Calculated properties

According to HSE06 + SOC, holes in HfSSe (P3m1) has a largest ratio of power factor to scattering time at 300 K of 6.1 ×10¹⁰ W/(m K² s), a largest ratio of power factor to scattering time at 600 K of 19 ×10¹⁰ W/(m K² s) and a largest ratio of power factor to scattering time at 900 K of 38 ×10¹⁰ W/(m K² s).